According to DFT (r2SCAN), Fe$_{2}$As$_{2}$O$_{7}$ [P2$_{1}$/c] (remark: doubtful: it includes the strain energy of another functional's geometry) has a formation energy from the elements of -1.36 eV per atom. At the SCAN+rVV10 level, MgHfPd$_{2}$ [Fm$\bar{3}$m] shows a formation energy from the elements of -0.80 eV per atom. At the DFT-PBEsol level, HgZnSi2Bi4 [I-4] shows a formation energy from the elements of 0.26 eV per atom. According to r2SCAN+rVV10, Ca$_{2}$Cu$_{2}$OI$_{5}$ [C2/m] has a formation energy from the elements of -1.19 eV per atom. According to DFT (r2SCAN), Hf$_{2}$Pt$_{9}$Ga [P4/mmm] has a formation energy from the elements of -0.94 eV per atom. According to DFT (r2SCAN), ordered Ta$_{0.5}$Nb$_{0.5}$Mo$_{2}$ [Cmmm] has a formation energy from the elements of -0.15 eV per atom. At the DFT (r2SCAN) level, TaW3 [Cmcm] shows a formation energy from the elements of -0.09 eV per atom. According to r2SCAN+rVV10, C$_{13}$H$_{11}$CuN$_{3}$O$_{5}$S [P1] has a formation energy from the elements of -0.15 eV per atom. According to r2SCAN+U, Rb$_{2}$CrPu$_{3}$O$_{12}$ [C2/m] has a formation energy from the elements of -2.40 eV per atom. According to SevenNet-0 (machine-learned potential), Pd$_{5}$Pt [Cmmm] has a formation energy from the elements of -0.01 eV per atom. At the r2SCAN+rVV10 level, Rb$_{2}$NaLiSe$_{2}$ [Ibam] shows a formation energy from the elements of -1.34 eV per atom. According to optB86b-vdW, NaBiO2 [Fdd2] has a formation energy from the elements of -1.47 eV per atom.